Nb2V2C3 [C2/m] by linear response in r²SCAN => electron-phonon coupling parameter λ_el-ph 0.44
NbFe6P4 [P-6m2] by DFT-r2SCAN => shear modulus 101 GPa, elastic modulus 252 GPa, Poisson ratio 0.24, crystal density 7.10 g/cm³, bulk modulus 163 GPa, universal anisotropy 0.01
SrNbO3 [Imma], (101) surface by DFT-r2SCAN => surface energy per unit area 1.31 J m-2
Ba4Nb1.5Ta0.5O9 [P6_3/m], statistically disordered mixed crystal by DFT-r2SCAN => average Nb–O bond length 2.03 Å, average Ta–O bond length 2.02 Å
Ca2MgSi2O7 [P21/c], (100) surface, ending in half a plane of O over Ca by DFT-r2SCAN => outward displacement of the outermost O atoms relative to the slab centre -0.80 Å
triple perovskite Ba3CoTa2O9, Sn_Ta defect, 1 in 4 by BEEF-vdW => total magnetization of the cell 7 μ_B, largest on-site spin moment 2.809 μ_B
Sc2GeSe4 [Fd-3m] by DFT-HSE06 => computed minimum direct band gap 1.29 eV, computed E_gap with SO coupling 1.21 eV
Sc5HfGa6 [Immm] by DFT-r2SCAN => unscreened plasma frequency 3.57 eV, rms Fermi velocity ⟨v_F²⟩^(1/2) 4.56 ×10⁵ m/s, ρ_0 × λ 21.8 ×10⁻¹⁶ Ω m², minimum plasma energy ħω_p 3.31 eV, largest intraband plasma frequency 3.92 eV, ρ_0λ along the best axis 18.1 ×10⁻¹⁶ Ω m²
YOF [Fddd] by DFT-r2SCAN (remark: has imaginary modes; without LO-TO splitting) => ω_max(Γ) 592 1/cm
NbVRh6 [P4/mmm] by DFT-r2SCAN => resistivity–mean free path product along the worst axis 11.1 ×10⁻¹⁶ Ω m²
CaY3Mg8 [P3m1] by DFT-r2SCAN => reflectance trough wavelength 560 nm, reflectance at the dip 47 %
Sr19In8N7 [Fm-3m] by r²SCAN+rVV10 (remark: metallic, and in good metals electrons carry most of the heat) => B/G ratio 1.55, speed of longitudinal sound waves 4.05 km/s, transverse speed of sound 2.38 km/s, v_m 2.64 km/s, θ_Debye 260 K, minimum phonon thermal conductivity 0.54 W m⁻¹ K⁻¹
Ga4As3Bi [P-43m] by DFT-PBEsol => frequency of the lowest Γ-point optical mode (negative values denote imaginary frequencies) 51.81 1/cm
zincite (ZnO), In_Zn-N_O complex by DFT-HSE06 => binding energy for In_Zn (q = +1) + N_O (q = 0) -> (In_Zn-N_O) (q = +1) (positive = bound) 0.10 eV, binding energy for In_Zn (q = +1) + N_O (q = -1) -> (In_Zn-N_O) (q = 0) (positive = bound) 0.91 eV
ZnTeO4 [Pbcn] by DFT-r2SCAN => average net Bader charge per Zn atom 1.44 e, average net Bader charge per Te atom 3.43 e, average net Bader charge per O atom -1.22 e
tetragonal Cu2S (101)/cubic Ge (100) stack by r²SCAN+rVV10 with HSE06 band edges => valence band offset E_v(Cu2S) − E_v(Ge) -0.762 eV, conduction band offset E_c(Cu2S) − E_c(Ge) -0.116 eV
CePt [Cmcm], (110) slab, outermost layer Ce, subsurface Pt by DFT-r2SCAN => outward displacement of the outermost Ce atoms relative to the slab centre -0.13 Å
Tl2TeI6 [P21/c] by r²SCAN+rVV10 => principal component of the electric field gradient at the thallium site -4.25 ×10²¹ V/m², thallium electric field gradient (EFG) asymmetry parameter 0.17, principal component of the electric field gradient at the tellurium site 2.52 ×10²¹ V/m², tellurium electric field gradient (EFG) asymmetry parameter 0.53
La8C3N [P6_3mc] by DFT-r2SCAN => occupation n_5d per La atom 2.0, occupied La 5d band center relative to the Fermi level -1.59 eV, occupation n_4f per La atom 0.2, occupied La 4f band center relative to the Fermi level -1.60 eV, occupation n_2p per C atom 3.0, occupied C 2p band center relative to the Fermi level -1.80 eV
film of orthorhombic LaYO3 (001) on tetragonal CuInSe2 (110), coincidence cell 2 by r²SCAN+rVV10 => ideal work of separation 1.01 J m-2, shortest interatomic distance across the interface 2.00 Å, interface dipole -0.607 eV
TiMoBi [Cmcm] by r²SCAN+rVV10 => formation energy -0.12 eV/atom
MgB2C2 [Cmce], neutral V_B defect, site 8e at 0.25 0.09 0.25, B-rich by DFT-r2SCAN => unrelaxed formation energy E_f 5.97 eV, net magnetic moment change Δμ 1 μ_B
TiCl2 [R3m] by optB88-vdW => frequency of the lowest Γ-point optical mode (negative values denote imaginary frequencies) 194.2 1/cm
GaAl4N5 [I4/m] by DFT-PBEsol => frequency of the lowest Γ-point optical mode (negative values denote imaginary frequencies) 236.2 1/cm, mean clamped-ion dielectric constant 5.612, long-wavelength index of refraction (isotropic average) 2.369, Δn (n_e − n_o) 0.014